Computed values

crystal & symmetry & functional & remark & result \\
\hline
RuSe2 & Pnnm & r²SCAN & - & VB1–VB2 splitting 0.12 eV \\
C$_{32}$H$_{28}$N$_2$O$_6$S$_2$ & P$\bar{1}$ & r2SCAN+rVV10 & - & ΔE$_{hull}$ 206 meV/atom; cohesive energy 5.09 eV/atom; density ρ 1.51 g/cm³ \\
ordered In$_{0.5}$Ga$_{0.5}$Br & P2$_1$/m & r2SCAN+rVV10 & - & in-plane effective electron mass m*$_e$,∥ 0.24 m0; electron DOS effective mass 0.42 m0; N$_C$ (300 K) 6.9e+18 cm⁻³; gap to the next-higher conduction band 1.20 eV; m$_h$* 0.33 m0; in-plane hole effective mass m*$_h$,∥ 0.30 m0 \\
AlSb(110) deposited on ZnTe(110) & - & r2SCAN+rVV10 & - & valence band offset of the film with respect to the substrate 0.43 eV \\
Ca$_2$LiZn$_3$Al$_4$ & P$\bar{4}$m2 & GGA-PBEsol & - & V/N 19.2 Å^3/atom \\
TiRe$_2$FeAl$_2$ & C2/m & r²SCAN & - & largest local moment 2.58 μB; magnetic polarization J 0.00 T; absolute spin polarisation at the Fermi level 0.00 %; energetic preference for ferromagnetism over the lowest-lying alternative ordering -20 meV per magnetic atom \\
Ba$_2$SrV$_3$O$_9$ & P$\bar{3}$m1 & r²SCAN & doubtful: the cell and its end members may not have kept one structure & ΔE$_{mix}$ vs. Pm$\bar{3}$m BaVO$_3$ and Pm$\bar{3}$m SrVO$_3$ 1.771 meV/atom \\
ZrCoRu$_2$B & P4/mmm & r²SCAN & - & interband ε$_2$ at 3 eV 29; interband ε$_2$ at 5 eV 12 \\
InO & I4/mmm & r2SCAN+rVV10 & - & shear elastic modulus 26 GPa; Young's modulus 70 GPa \\
KPbGaTe$_3$ & Cmcm & r2SCAN+rVV10 & - & principal EFG component V$_{zz}$ at the K site 0.34 ×10²¹ V/m²; potassium electric field gradient (EFG) asymmetry parameter 0.65; magnitude of the K quadrupole coupling constant 0.498 MHz; highest ν$_{NQR}$(K) 0.266 MHz; principal EFG component V$_{zz}$ at the Pb site 9.38 ×10²¹ V/m²; lead electric field gradient (EFG) asymmetry parameter 0.05 \\
VIr$_2$Zn & P4/mmm & r²SCAN & - & magnitude of the Zn quadrupole coupling constant 2.53 MHz; highest ν$_{NQR}$(Zn) 0.758 MHz \\
BaPd$_2$Si$_4$ & I4/mmm & r²SCAN & - & ω$_p$ 4.06 eV; √⟨v_F²⟩ 4.89 ×10⁵ m/s; figure of merit ρ$_{0λ}$ 16.3 ×10⁻¹⁶ Ω m²; minimum plasma energy ħω_p 3.59 eV; maximum plasma frequency 4.27 eV; ρλ product along the best axis 15.2 ×10⁻¹⁶ Ω m² \\